Q: What does DFT (PBEsol) give for monoclinic AgInW2O8 (silver indium tungstate) in P2, monoclinic?
A: The unit-cell volume is 148.3 Å³, the number of formula units Z is 1 and the volume per atom is 12.36 Å³.

Q: What does HISS give for orthorhombic Ni5AuPd2 in Cmmm, orthorhombic?
A: The cell volume V is 219.5 Å³ and the number of atoms in the cell is 16.

Q: What does r2SCAN meta-GGA give for monoclinic Be2Si2SbAs3 in C2, monoclinic?
A: The cell volume is 325.0 Å³, the number of formula units Z is 2 and the volume per atom is 20.31 Å³.

Q: What does HSE06 hybrid DFT give for kotoite-type manganese orthoborate?
A: The cell volume V is 229.7 Å³ and the number of atoms in the cell is 22.

Task: estimate the r2SCAN+rVV10 result for VTe in P4/nmm.
Answer: volume of the conventional unit cell 101.8 Å³, number of atoms in the cell 4 and volume per atom 25.45 Å³

Task: estimate the r2SCAN meta-GGA result for cubic NpAl3 in Pm-3m, cubic (remark: not the ground state).
Answer: conventional cell volume (4 atoms) 76.27 Å³ and volume per atom 19.07 Å³

Task: estimate the r2SCAN meta-GGA result for tetragonal Cd5S2SeTe2 in I4mm, tetragonal.
Answer: unit-cell volume 513.1 Å³ and number of formula units Z 2

Q: What does r2SCAN meta-GGA give for trigonal LaYO3 (lanthanum yttrium oxide) in P3m1, trigonal?
A: The unit cell volume (5 atoms) is 75.08 Å³ and the volume per atom is 15.02 Å³.

Task: estimate the MACE-MPA-0 (machine-learned potential) result for tetragonal calcium titanium oxide in I4/mcm, tetragonal.
Answer: conventional cell volume 230.4 Å³ and number of atoms in the cell 20

Task: estimate the r2SCAN meta-GGA result for cubic Mg2Si (magnesium silicide) in Fm-3m, cubic.
Answer: unit cell volume (12 atoms) 254.6 Å³

Q: What does r2SCAN meta-GGA give for orthorhombic Mo3O8 in Cmmm, orthorhombic?
A: The cell volume V (22 atoms) is 292.6 Å³.

Task: estimate the HSE06 hybrid DFT result for rhombohedral SrGeS2 in R-3m, rhombohedral.
Answer: unit cell volume (hexagonal axes) 285.8 Å³ and number of formula units Z 3

Task: estimate the MACE-MPA-0 (machine-learned potential) result for tetragonal FeZnTe2 in P-4m2, tetragonal.
Answer: unit cell volume (4 atoms) 115.8 Å³

Q: What does r2SCAN+D4 give for Ge2SiAs in R-3?
A: The cell volume (hexagonal axes, 72 atoms) is 1617 Å³.

Q: What does DFT (PBEsol) give for LiFeO3 in R-3?
A: The unit cell volume (hexagonal axes) is 275.5 Å³ and the number of formula units Z is 6.

Task: estimate the r2SCAN+rVV10 result for orthorhombic ordered Ba0.5Sr0.5Li2 in Immm, orthorhombic.
Answer: cell volume V (12 atoms) 435.0 Å³

Q: What does MS2 give for pyrite-type silicon diarsenide?
A: The volume of the conventional unit cell is 212.6 Å³, the number of formula units Z is 4 and the volume per atom is 17.72 Å³.

Q: What does AM05 give for hcp tantalum metal?
A: The unit cell volume (2 atoms) is 36.06 Å³.

Q: What does DFT (PBEsol) give for monoclinic Hg2Ge2SeS in P21/m, monoclinic?
A: The volume of the conventional unit cell is 283.5 Å³, the number of formula units Z is 2 and the volume per atom is 23.62 Å³.

Task: estimate the r2SCAN meta-GGA result for MgLaCuAsP in Cm.
Answer: unit cell volume 643.5 Å³ and number of formula units Z 6

Task: estimate the MACE-MPA-0 (machine-learned potential) result for rhombohedral SbAs (antimony arsenide) in R3m, rhombohedral (remark: doubtful: it relaxed to a cell whose proportions differ from the given one's by over 8%).
Answer: volume of the unit cell (hexagonal axes, 6 atoms) 163.5 Å³ and volume per atom 27.25 Å³

Task: estimate the DFT (PBE) result for ZrSiO4 in R-3m.
Answer: unit cell volume (hexagonal axes, 18 atoms) 175.1 Å³

Task: estimate the r2SCAN meta-GGA result for cubic Ti3Al (trititanium aluminide) in Fm-3m, cubic.
Answer: volume of the conventional unit cell 269.9 Å³ and number of atoms in the cell 16

Q: What does SevenNet-0 (machine-learned potential) give for tetragonal Rb2AgHoF6 in P4/mmm, tetragonal?
A: The volume of the conventional unit cell (10 atoms) is 202.1 Å³.